Computed values

Mg7P3 (P6_3mc) / HSE / volume of the conventional unit cell (20 atoms): 394.1 Å³ / volume per atom: 19.70 Å³
CrNbF6 (I4/mmm) / MACE-MPA-0+D3(BJ) (machine-learned potential) / volume of the conventional unit cell: 286.0 Å³ / number of atoms in the cell: 16 / volume per atom: 17.87 Å³